DFT results

We ran r2SCAN+rVV10 on MgHgSe2 (Pmn21) (at 300 K) and found that its frequency at 50% cumulative lattice thermal conductivity is 66 cm⁻¹ and its frequency at 90% cumulative lattice thermal conductivity is 95 cm⁻¹.
We ran r²SCAN on Ba2Mg2As2O (C2/m) (at 300 K) and found that its frequency at 50% cumulative lattice thermal conductivity is 42 cm⁻¹ and its frequency at 90% cumulative lattice thermal conductivity is 136 cm⁻¹.
We ran r2SCAN+rVV10 on rhombohedral zirconium diselenide (R-3m, rhombohedral) (at 300 K) and found that its frequency at 50% cumulative lattice thermal conductivity is 40 cm⁻¹ and its frequency at 90% cumulative lattice thermal conductivity is 120 cm⁻¹.
When hexagonal La3WO6(BO3) (P63, hexagonal) (at 300 K) is calculated with r²SCAN, the frequency at 50% cumulative lattice thermal conductivity is 43 cm⁻¹ and the frequency at 90% cumulative lattice thermal conductivity is 264 cm⁻¹.
We ran r²SCAN on hexagonal Sc2(HPO3)3 (P63/m, hexagonal) (at 300 K) and found that its frequency at 50% cumulative lattice thermal conductivity is 42 cm⁻¹.
We ran r²SCAN on orthorhombic Al2SnO4F2 (Pnma, orthorhombic) (at 300 K) and found that its frequency at 50% cumulative lattice thermal conductivity is 70 cm⁻¹ and its frequency at 90% cumulative lattice thermal conductivity is 260 cm⁻¹.
We ran r²SCAN on rhombohedral Ba2La2ZnW2O12 (R-3, rhombohedral) (at 300 K) and found that its frequency at 50% cumulative lattice thermal conductivity is 50 cm⁻¹ and its frequency at 90% cumulative lattice thermal conductivity is 191 cm⁻¹.
We ran r²SCAN on pyrochlore ytterbium ruthenate (at 600 K) and found that its frequency at 50% cumulative lattice thermal conductivity is 49 cm⁻¹ and its frequency at 90% cumulative lattice thermal conductivity is 216 cm⁻¹.
We ran r²SCAN on γ-boron (at 600 K) and found that its frequency at 50% cumulative lattice thermal conductivity is 171 cm⁻¹ and its frequency at 90% cumulative lattice thermal conductivity is 419 cm⁻¹.
When trigonal Ca3Mg2Cu2Sb4 (P-3m1, trigonal) (at 600 K) is calculated with r2SCAN+rVV10, the frequency at 50% cumulative lattice thermal conductivity is 49 cm⁻¹ and the frequency at 90% cumulative lattice thermal conductivity is 105 cm⁻¹.
We ran r²SCAN on NaScGe2O6 (C2/c) (at 300 K) and found that its frequency at 50% cumulative lattice thermal conductivity is 65 cm⁻¹ and its frequency at 90% cumulative lattice thermal conductivity is 263 cm⁻¹.
We ran r²SCAN on rhombohedral K2Zr(BO3)2 (R-3m, rhombohedral) (at 600 K) and found that its frequency at 50% cumulative lattice thermal conductivity is 78 cm⁻¹ and its frequency at 90% cumulative lattice thermal conductivity is 265 cm⁻¹.
When tetragonal zinc gallium selenide (P-42m, tetragonal) (at 600 K) is calculated with r²SCAN, the frequency at 50% cumulative lattice thermal conductivity is 48 cm⁻¹ and the frequency at 90% cumulative lattice thermal conductivity is 93 cm⁻¹.
We ran r²SCAN on tetragonal Ca2ZnN2 (I4/mmm, tetragonal) (at 300 K) and found that its frequency at 50% cumulative lattice thermal conductivity is 101 cm⁻¹ and its frequency at 90% cumulative lattice thermal conductivity is 238 cm⁻¹.
We ran r²SCAN on monoclinic GaAl2N3 (Cc, monoclinic) (at 300 K) and found that its frequency at 50% cumulative lattice thermal conductivity is 100 cm⁻¹ and its frequency at 90% cumulative lattice thermal conductivity is 219 cm⁻¹.
We ran r²SCAN on monoclinic zinc iodate (P21, monoclinic) (at 300 K) and found that its frequency at 50% cumulative lattice thermal conductivity is 39 cm⁻¹ and its frequency at 90% cumulative lattice thermal conductivity is 112 cm⁻¹.
We ran r2SCAN+rVV10 on Ba2Ca2SbAsO (I4mm) (at 600 K) and found that its frequency at 50% cumulative lattice thermal conductivity is 37 cm⁻¹ and its frequency at 90% cumulative lattice thermal conductivity is 184 cm⁻¹.
We ran r2SCAN+rVV10 on orthorhombic silicon disulfide (Ibam, orthorhombic) (at 300 K) and found that its frequency at 50% cumulative lattice thermal conductivity is 145 cm⁻¹ and its frequency at 90% cumulative lattice thermal conductivity is 324 cm⁻¹.
We ran r²SCAN on monoclinic AgAuTeS3 (P21/m, monoclinic) (at 300 K) and found that its frequency at 50% cumulative lattice thermal conductivity is 26 cm⁻¹ and its frequency at 90% cumulative lattice thermal conductivity is 77 cm⁻¹.
When rhombohedral KNiAsO4 (R-3, rhombohedral) (at 600 K) is calculated with r2SCAN+U, the frequency at 50% cumulative lattice thermal conductivity is 51 cm⁻¹ and the frequency at 90% cumulative lattice thermal conductivity is 139 cm⁻¹.
When monoclinic FeSn2(BO3)2 (C2/m, monoclinic) (at 300 K) is calculated with r2SCAN+U+rVV10, the frequency at 50% cumulative lattice thermal conductivity is 46 cm⁻¹ and the frequency at 90% cumulative lattice thermal conductivity is 182 cm⁻¹.
We ran r2SCAN+U on rhombohedral CuNiF6 (R-3, rhombohedral) (at 600 K) and found that its frequency at 50% cumulative lattice thermal conductivity is 87 cm⁻¹ and its frequency at 90% cumulative lattice thermal conductivity is 244 cm⁻¹.
When monoclinic Sr2YbTaO6 (P21/c, monoclinic) (at 600 K) is calculated with r²SCAN, the frequency at 50% cumulative lattice thermal conductivity is 56 cm⁻¹ and the frequency at 90% cumulative lattice thermal conductivity is 175 cm⁻¹.
We ran r²SCAN on half-Heusler HfRhSb (F-43m, cubic) (at 300 K) and found that its frequency at 50% cumulative lattice thermal conductivity is 78 cm⁻¹ and its frequency at 90% cumulative lattice thermal conductivity is 148 cm⁻¹.